Simulation summary

With LAK, we obtain for RaPdCl6 (R-3m, #166) a formation enthalpy of -1.50 eV per atom.

With DFT-r2SCAN, we obtain for Ag3RuO3F3 (R3, #146) a formation enthalpy of -1.04 eV per atom.

With PBEsol+SOC, we obtain for WTaNbRu3 (P4mm, #99) (remark: doubtful: it includes the strain energy of another functional's geometry) a formation enthalpy of -0.06 eV per atom.

Calculations on Nb4CoGe (P4/mcc) with DFT-r2SCAN yield a formation enthalpy of -0.27 eV per atom.